First-principles data

Calculations on C9H13N3O3 [P-1, No. 2] with r²SCAN+rVV10 yield an electrons per atom (filled shells, C 2p) of 2.6, a band centre from the valence band top (filled shells, C 2p) of -5.57 eV, an electrons per atom (filled shells, H 1s) of 0.7, a band centre from the valence band top (filled shells, H 1s) of -5.67 eV, an electrons per atom (filled shells, O 2p) of 4.6 and a band centre from the valence band top (filled shells, O 2p) of -4.01 eV. Calculations on C16H14CdN6S4 [P-1, No. 2] with r²SCAN+rVV10 yield an electrons per atom (filled shells, Cd 4d) of 9.9, a band centre from the valence band top (filled shells, Cd 4d) of -7.00 eV, an electrons per atom (filled shells, C 2p) of 2.6, a band centre from the valence band top (filled shells, C 2p) of -4.99 eV, an electrons per atom (filled shells, N 2p) of 3.6 and a band centre from the valence band top (filled shells, N 2p) of -4.21 eV. With DFT-r2SCAN, we obtain for Sm3OSF5 [Pm, No. 6] an electrons per atom (filled shells, F 2p) of 5.5 and a band centre from the valence band top (filled shells, F 2p) of -4.52 eV. With DFT-r2SCAN, we obtain for LaRh2Ga9 [P6/mmm] an electrons per atom (filled shells, Ga 4s) of 1.1, a band centre from the Fermi level (filled shells, Ga 4s) of -6.98 eV, an electrons per atom (filled shells, Ga 4p) of 2.0 and a band centre from the Fermi level (filled shells, Ga 4p) of -4.19 eV.